Within BEEF-vdW, Ga(In)^{0} (site 1 of 2) in triclinic In2Ga5Sb7 in P1 (28-atom supercell, referenced to the pure elements) (remark: doubtful: it includes the strain energy of another functional's geometry) is found to have a defect formation energy of -0.36 eV.
Within PBEsol, Sr(Y)^{0} in orthorhombic SrYCuS3 in Cmcm (36-atom supercell, referenced to the pure elements) is found to have a defect formation energy of 2.02 eV.
Within r2SCAN, v(O)^{0} (5-fold site) in tetragonal Na4NpO5 in I4/m (30-atom supercell, referenced to the pure elements) (remark: doubtful: it includes the strain energy of another functional's geometry) is found to have a defect formation energy of 4.88 eV.
Li(i)^{0} in orthorhombic In3Ga5P8 in Amm2 (32-atom supercell, referenced to the pure elements) was studied in LDA (remark: doubtful: it includes the strain energy of another functional's geometry), where its defect formation energy equals 0.15 eV.
A neutral Ca vacancy in CaNb2O6 in Pbcn (Ca-rich) was studied in r2SCAN, where its defect formation energy equals 11.15 eV.
Within r2SCAN, v(Si)^{0} (site 1 of 3) in trigonal Ta2TiSi3C6 in P3m1 (36-atom supercell, referenced to the pure elements) is found to have a defect formation energy of 5.83 eV.
Within optB86b-vdW, v(O)^{0} (site 2 of 5) in monoclinic Sn3GeO5 in P21 (36-atom supercell, referenced to the pure elements) (remark: doubtful: it includes the strain energy of another functional's geometry) is found to have a defect formation energy of 3.28 eV.
Within PBEsol, v(C)^{0} in tetragonal RbLaSiC4N8 in I-4 (30-atom supercell, referenced to the pure elements) is found to have a defect formation energy of 2.78 eV.
Within r2SCAN, v(Al)^{0} in monoclinic GaAl3N4 in Cm (Wyckoff position 2a at (0.75, 0, 0.08), Al-rich limit) is found to have a defect formation energy of 9.48 eV.
Within BEEF-vdW, v(S)^{0} (site 2 of 2) in trigonal BaCu2GeS4 in P3121 (24-atom supercell, referenced to the pure elements) (remark: doubtful: it includes the strain energy of another functional's geometry) is found to have a defect formation energy of 1.69 eV.
Within r²SCAN+rVV10, v(Ag)^{0} in orthorhombic Ag3Cd2F7 in Cmc21 (Ag-rich limit) is found to have a defect formation energy of 0.97 eV.
Within PBEsol, v(In)^{0} (site 6 of 6) in monoclinic In6Al2N5P3 in Cm (32-atom supercell, referenced to the pure elements) is found to have a defect formation energy of 5.35 eV.
Within r²SCAN+SOC, v(Ga)^{0} (next to 2 Ga) in triclinic Sr3PdGa3 in P-1 (28-atom supercell, referenced to the pure elements) (remark: doubtful: it includes the strain energy of another functional's geometry) is found to have a defect formation energy of 1.13 eV.
A neutral O vacancy in BaGd2O4 in Pnma (site 4c at 0.38 0.25 0.52, O-rich) was studied in r2SCAN, where its defect formation energy equals 6.85 eV.
Within PBEsol, Pd(Al)^{0} in tetragonal Pd4In3Al in P4/mmm (32-atom supercell, referenced to the pure elements) (remark: doubtful) is found to have a defect formation energy of 1.32 eV.
Within r2SCAN, v(Sn)^{0} in tetragonal Ba5Sn3 in I4/mcm (Wyckoff site 8h, x = 0.39, y = 0.89, z = 0, tin-rich growth) is found to have a defect formation energy of 2.17 eV.